DFT results

| formula | symmetry | theory | result |
|---|---|---|---|
| tetragonal hafnium orthosilicate | I41md, No. 109 | DFT (LDA) | conventional cell volume 238.1 Å³; number of atoms in the cell 24 |
| monoclinic F3 Li1 Sn1 | P21/c, No. 14 | r²SCAN+rVV10 | unit-cell volume 276.8 Å³; number of atoms in the cell 20 |
| monoclinic Pb1 Si1 Ti10 | C2/m, No. 12 | DFT (LDA) | volume of the conventional unit cell 386.0 Å³; number of atoms in the cell 24 |
| cubic potassium tantalum oxide | Pm-3m, No. 221 | rev-vdW-DF2 | unit cell volume (5 atoms) 63.35 Å³ |